Simulation summary

At the r2SCAN+rVV10 level, Y3GePo2 (P-3m1) shows a magnetic moment per formula unit of 0.00 μB.
According to r²SCAN, LiTaIr2 (Fm-3m, no. 225) has a magnetic moment per formula unit of 0.00 μB.
At the r²SCAN level, Pt3InGa5 (Imm2, no. 44) shows a magnetic moment per formula unit of 0.00 μB.
According to r²SCAN, Y2AlTeSeBr3Cl2 (Pcc2, no. 27) has a magnetic moment per formula unit of 0.00 μB.
At the r²SCAN level, Ba2Pd7 (R-3m) shows a magnetic moment per formula unit of 0.00 μB.
At the MS-PBEl level, NiSnF6 (R-3, no. 148) (remark: other calculations of this phase find no net moment) shows a magnetic moment per formula unit of 2.0 μB.
At the r2SCAN+rVV10 level, Cd2TeSe (I-42d, no. 122) shows a magnetic moment per formula unit of 0.00 μB.
At the r²SCAN level, Al(SO4)(OH) (C2/c) shows a magnetic moment per formula unit of 0.00 μB.
At the r²SCAN level, Cu3AlGeS5 (Cc, no. 9) shows a magnetic moment per formula unit of 0.00 μB.
According to r²SCAN, ZrTiVMnGe2 (Pmc21, no. 26) has a magnetic moment per formula unit of 0.92 μB.
According to HSEsol, Al2Se3 (Pca21, no. 29) has a magnetic moment per formula unit of 0.00 μB.
At the r²SCAN level, VMn5C2 (P21/m) shows a magnetic moment per formula unit of 0.00 μB.
At the HSE06 level, MnCoO4 (Imma, no. 74) (remark: another spin order may be lower) shows a magnetic moment per formula unit of 4.00 μB.
At the r2SCAN+rVV10 level, TlAgSe (P63/mmc, no. 194) shows a magnetic moment per formula unit of 0.00 μB.
At the PBE level, MgCu2O3 (Cmc21, no. 36) (remark: another spin order may be lower) shows a magnetic moment per formula unit of 1.66 μB.
According to OFR2, TbB2 (P6/mmm) (remark: other calculations of this phase find no net moment) has a magnetic moment per formula unit of 6.16 μB.